When rutile SnO2 (P42/mnm) (-3% biaxial strain in the (001) plane, other dimensions held) is calculated with MACE-MPA-0+D3(BJ) (machine-learned potential), the lowest zone-centre optic mode frequency (negative when imaginary) is -48.43 cm-1.
We ran PBEsol on ordered InSb$_{0.25}$P$_{0.75}$ (P$\bar{4}$3m) and found that its VRH shear modulus G is 27.11 GPa, its isotropic Young's modulus in the Voigt–Reuss–Hill (VRH) scheme is 70.39 GPa, its highest Γ-point phonon frequency of the simulation cell is 295.4 cm-1, its mixing enthalpy with respect to F$\bar{4}$3m InP and F$\bar{4}$3m InSb is 41.50 meV/atom, its VRH Poisson's ratio is 0.298 and its empirically estimated Vickers hardness is 4.093 GPa.
We ran r2SCAN+rVV10 on Sr$_3$Bi$_2$Fe$_2$O$_9$ (Imm2) and found that its computed band gap is 0.00 eV.
We ran LDA on rocksalt RbI and found that its directional harmonic mean hole mass ⟨1/m$_h$*⟩⁻¹ is 0.890 m_0, its VRH shear modulus G is 6.28 GPa, its isotropic Young's modulus in the Voigt–Reuss–Hill (VRH) scheme is 16.52 GPa, its elastic constant C$_{11}$ is 38.00 GPa and its elastic constant C$_{12}$ is 3.19 GPa. Measurements on it find a shear modulus of 5.02 GPa (rock salt, 300 K, Hill average of measured single-crystal constants, ultrasonic pulse), a Young's modulus of 13 GPa (polycrystal, 298 K), a C11 of 25.85 GPa (rock salt, single crystal) and a C12 of 3.75 GPa (rock salt, single crystal).